Simulation summary

| crystal | space group | functional | remark | result |
|---|---|---|---|---|
| AlScN2 | R-3m | DFT-PBEsol | - | volume of the unit cell (hexagonal axes) 117.1 Å³; number of atoms in the cell 12 |
| SnMn2FeO6 | R3 | BLYP | not the ground state | volume of the unit cell (hexagonal axes, Z = 3) 345.9 Å³; volume per atom 11.53 Å³ |
| Co7Ho4Si2 | Pbam | DFT-PBE | - | volume of the unit cell 410.0 Å³; number of atoms in the cell 26 |
| InAg2 | R3m | PET-OMAD-S (machine-learned potential) | - | volume of the unit cell (hexagonal axes, Z = 3) 167.8 Å³ |